DFT results

| formula | symmetry | case | functional | result |
|---|---|---|---|---|
| trigonal Bi4 Cd5 Sr1 | P-3m1 | - | SevenNet-l3i5 (machine-learned potential) | elastic constant C11 38.44 GPa; elastic constant C12 32.48 GPa; elastic constant C13 31.17 GPa; elastic constant C33 53.26 GPa; elastic constant C44 0.94 GPa |
| tetragonal Au2 Ba1 O8 Sr4 | I4/mmm | for T = 600 K | r2SCAN | frequency below which heat is carried (50%) 49 cm-1; frequency below which heat is carried (90%) 241 cm-1 |
| tetragonal Ag2 Ba1 Ca1 F2 Te2 | P4mm | - | PET-MAD-S 1.6 (machine-learned potential) | bulk modulus 51 GPa |
| zinc blende BeTe | - | H_i defect | r²SCAN with HSE06 band edges | transition level above valence band (+1/-1) 0.94 eV; transition level below conduction band (+1/-1) 1.76 eV |
| C15 YRh2 | - | - | r2SCAN | wavelength (dip in reflectance) 520 nm; reflectance (dip in reflectance) 58 % |
| Hf2O3 | P-4m2 | - | r2SCAN | energy of formation -3.3 eV per atom |
| Sc2Co3Si4 | Cmce | - | r2SCAN | plasma frequency 3.02 eV; rms Fermi velocity 3.18 ×10⁵ m/s; resistivity times mean free path 19.2 ×10⁻¹⁶ Ω m²; lowest plasma frequency 2.66 eV; highest plasma frequency 3.42 eV; resistivity times mean free path along best axis 15.6 ×10⁻¹⁶ Ω m² |
| rhombohedral As3 H4 Mn1 N1 S6 | R3 | - | r²SCAN and PBEsol+U | electronic permittivity 6.50; ionic permittivity 4.60; refractive index 2.55; birefringence 0.230; reflectance below the gap 0.191; electronic polarisability 42.5 Å³ per formula unit |
| orthorhombic O3 Se1 Zn1 | Pnma | - | r2SCAN | static permittivity 15 |
| BaSr2MgSi2O8 | P-3m1 | - | r2SCAN | highest polar longitudinal frequency 1078 cm-1 |
| orthorhombic Ga1 Ir5 Ta4 | Pmmm | - | r2SCAN | interband ε2 (0.5 eV) 60; interband ε2 (0.75 eV) 40; interband ε2 (1 eV) 24; interband ε2 (1.25 eV) 14; interband ε2 (1.5 eV) 13; interband ε2 (2 eV) 20 |
| monoclinic As2 P1 Sb1 Sr6 | P21/c | - | r²SCAN+rVV10 | nearest neighbours (Sr–P) 2.93 Å; nearest neighbours (Sr–As) 3.07 Å; nearest neighbours (Sr–Sb) 3.15 Å |